Calculated properties

Within PBEsol with the coupling to phonons, Pt7InGe2 (I4/mmm) is found to have an electronic heat capacity coefficient γel of 11.68 mJ/(mol K²).
Within PBEsol with the coupling to phonons, Li3PtGe2 (No. 141) is found to have an electronic heat capacity coefficient γel of 5.25 mJ/(mol K²).